First-principles data

Crystal; Symmetry; Functional; Result
ZnSnF6; P-31c; r²SCAN shifted to the HSE06 gap; "ordinary refractive index at 589 nm 1.48; index of refraction for c-polarized light (589 nm) 1.49"
K5SnSb3; P2_1/c; r²SCAN+rVV10 shifted to the HSE06 gap; "n (λ = 589 nm, E at 56° to c) 2.60; refractive index at 589 nm for light polarized along b 2.64; index of refraction at 25° to the a-axis for a wavelength of 589 nm 3.34"
BaReF8; P4/nmm; r²SCAN shifted to the HSE06 gap; "ordinary refractive index at 589 nm 1.73; index of refraction for c-polarized light (589 nm) 1.69"
Cs3Ca2NpS6; C2/m; r²SCAN+rVV10 shifted to the HSE06 gap; "index of refraction at 589 nm almost perpendicular to the ab-plane 2.29; refractive index at 589 nm in a direction 36° from the b axis 2.36; index of refraction at 35° to the a-axis for a wavelength of 589 nm 2.44"
Bi2MnInO6; P1; r²SCAN+U shifted to the HSE06 gap; "n (λ = 589 nm, E at 57° to c) 2.33; refractive index at 589 nm in a direction 21° from the b axis 2.44; index of refraction at 16° to the a-axis for a wavelength of 589 nm 2.47"
ordered Rb0.5Li0.5Te0.5S1.5; Cmcm; r²SCAN+rVV10 shifted to the HSE06 gap; "refractive index along the a axis at 589 nm 4.19; refractive index at 589 nm for light polarized along b 3.18; index of refraction for c-polarized light (589 nm) 3.27"
CaMnFeF6; P4_2nm; r²SCAN+U shifted to the HSE06 gap; "ordinary refractive index at 589 nm 1.49; index of refraction for c-polarized light (589 nm) 1.51"
K2Mg(SeO3)2; R-3m; r²SCAN shifted to the HSE06 gap; "ordinary refractive index at 589 nm 1.82; index of refraction for c-polarized light (589 nm) 1.65"
Na2CeTiCl8; P2/m; r²SCAN+U+rVV10 shifted to the HSE06 gap; "index of refraction at 35° to the a-axis for a wavelength of 589 nm 1.67; refractive index at 589 nm for light polarized along b 1.73; n (λ = 589 nm, E at 37° to c) 1.77"
Cs3Ag3As2; R-3m; r²SCAN+rVV10 shifted to the HSE06 gap; "ordinary refractive index at 589 nm 3.29; index of refraction for c-polarized light (589 nm) 3.21"
Ag3Br2Cl3; Cm; r²SCAN+rVV10 shifted to the HSE06 gap; "index of refraction at 31° to the a-axis for a wavelength of 589 nm 0.54; n (λ = 589 nm, E at 32° to c) 0.76; refractive index at 589 nm for light polarized along b 1.91"
ErAsTe; Pnma; r²SCAN shifted to the HSE06 gap; "refractive index along the a axis at 589 nm 4.81; refractive index at 589 nm for light polarized along b 4.93; index of refraction for c-polarized light (589 nm) 3.80"
Li2MnNpO6; R3; r²SCAN shifted to the HSE06 gap; "ordinary refractive index at 589 nm 2.55; index of refraction for c-polarized light (589 nm) 2.60"
Fr2Mg2Te3; C2/m; r²SCAN+rVV10 shifted to the HSE06 gap; "index of refraction at 47° to the a-axis for a wavelength of 589 nm 2.31; refractive index at 589 nm for light polarized along b 2.32; n (λ = 589 nm, E at 14° to c) 2.34"
AuSbOSe; P2_1; r²SCAN shifted to the HSE06 gap; "index of refraction at 6° to the a-axis for a wavelength of 589 nm 2.74; index of refraction at 589 nm almost perpendicular to the ab-plane 2.80; refractive index at 589 nm for light polarized along b 2.83"
CuP15; P-1; r²SCAN+rVV10 shifted to the HSE06 gap; "index of refraction at 43° to the a-axis for a wavelength of 589 nm 3.60; n (λ = 589 nm, E at 35° to c) 4.06; refractive index at 589 nm in a direction 33° from the b axis 4.39"